Simulation summary

trigonal RbCsTeF6 (P3) by PET-MAD-S 1.6 (machine-learned potential) -> wavenumber of the lowest-lying optical phonon at the Brillouin zone centre (negative if imaginary) 48.43 cm-1
tetragonal NbTa5C4 (P4/m), at 6 GPa by PBEsol -> wavenumber of the lowest-lying optical phonon at the Brillouin zone centre (negative if imaginary) 97.34 cm-1
zinc-blende BP (F-43m), -1.6% uniaxial strain along [001] by GFN1-xTB (tight binding) -> wavenumber of the lowest-lying optical phonon at the Brillouin zone centre (negative if imaginary) 789.9 cm-1
tetragonal PtSnO4 (I41md) by MACE-MPA-0 (machine-learned potential) -> wavenumber of the lowest-lying optical phonon at the Brillouin zone centre (negative if imaginary) 60.53 cm-1
hexagonal Ga2RhHf6 (P-62m) by SevenNet-0 (machine-learned potential) -> wavenumber of the lowest-lying optical phonon at the Brillouin zone centre (negative if imaginary) 46.41 cm-1
tetragonal Au2PtCa (P4/mmm) by PBEsol -> wavenumber of the lowest-lying optical phonon at the Brillouin zone centre (negative if imaginary) 98.23 cm-1, phonon-limited basal-plane resistivity at 300 K 5.730 μΩ cm, ρc (phonon-limited, 300 K) 9.699 μΩ cm, λe-ph 0.115, electron mean free path at 300 K 47.34 nm
tetragonal PdPt2Fe3 (P4/mmm) by EAM (force field) -> wavenumber of the lowest-lying optical phonon at the Brillouin zone centre (negative if imaginary) 64.08 cm-1
tetragonal RbCsH2Cl4 (I422) by r2SCAN -> wavenumber of the lowest-lying optical phonon at the Brillouin zone centre (negative if imaginary) 36.13 cm-1, orientationally averaged electronic relative permittivity εr,∞ 2.398, mean long-wavelength refractive index 1.548, refractive index difference ne − no -0.097